Computed values

With r2SCAN with HSE06 band edges, we obtain for Cr at the Ga position in GaAl4P5 (Imm2) a spectral width of the emission at room temperature (e⁻ capture, initial q = +1) of 0.30 eV.

With r2SCAN with HSE06 band edges, we obtain for Ni at the Lu position in LuBiO3 (Pnma) a full width at half maximum of the emission band at room temperature for hole capture at charge -3 of 0.63 eV.

Calculations on Mg at the Al position in La3AlO6 (Cmc21) with r2SCAN with HSE06 band edges yield a spectral width of the emission at room temperature (e⁻ capture, initial q = 0) of 0.72 eV.

With r2SCAN with HSE06 band edges, we obtain for Mg at the Al position in Al2CS (I-42d) (remark: further charges may be stable) a spectral width of the emission at room temperature (e⁻ capture, initial q = 0) of 0.32 eV.

Calculations on a native S interstitial in olivine-type MgAl2S4 with r2SCAN with HSE06 band edges yield a full width at half maximum of the emission band at room temperature for hole capture at charge -2 of 0.53 eV.

With r2SCAN with HSE06 band edges, we obtain for Cl on O's site in Lu2O2(O2) (C2/m) (site 4i at 0.4 0 0.55) a spectral width of the emission at room temperature (e⁻ capture, initial q = 0) of 0.71 eV.

With r2SCAN with HSE06 band edges, we obtain for O at the P position in BeGeP2 (I-42d) a full width at half maximum of the emission band at room temperature for hole capture at charge -1 of 0.34 eV.

With r2SCAN with HSE06 band edges, we obtain for Si at the vanadium position in Ba3(VO)2(PO4)4 (P-1) a full width at half maximum of the emission band at room temperature for hole capture at charge -1 of 0.70 eV.

Calculations on a vacant Ga site in GaAl2N3 (Cc) with r2SCAN with HSE06 band edges yield a spectral width of the emission at room temperature (e⁻ capture, initial q = -2) of 0.56 eV.

Calculations on As vacancy in Cd2SnSiAs4 (I-4) with r2SCAN+rVV10 with HSE06 band edges yield a full width at half maximum of the emission band at room temperature for hole capture at charge 0 of 0.25 eV.

Calculations on a native La interstitial in hexagonal La2O3 with r2SCAN with HSE06 band edges (remark: further charges may be stable) yield a full width at half maximum of the emission band at room temperature for hole capture at charge +2 of 0.48 eV.

Calculations on a Zn-on-S antisite in MgZn3S4 (P-43m) with r2SCAN with HSE06 band edges (remark: further charges may be stable) yield a full width at half maximum of the emission band at room temperature for hole capture at charge +1 of 0.46 eV.

With r2SCAN+rVV10 with HSE06 band edges, we obtain for a Te-on-Cd antisite in Cd4Te3Se (P-43m) a spectral width of the emission at room temperature (e⁻ capture, initial q = +1) of 0.39 eV.

Calculations on N at the O position in BaSr2AlO4F (I4/mcm) with r2SCAN with HSE06 band edges yield a spectral width of the emission at room temperature (e⁻ capture, initial q = 0) of 0.64 eV.

With r2SCAN+rVV10 with HSE06 band edges, we obtain for a native S interstitial in Cd3Se2S (Cc) a spectral width of the emission at room temperature (e⁻ capture, initial q = +1) of 0.30 eV.

With r2SCAN+rVV10 with HSE06 band edges, we obtain for F at the Te position in InTe (R3m) (site 3a at 0 0 0.49) a spectral width of the emission at room temperature (e⁻ capture, initial q = +1) of 0.28 eV.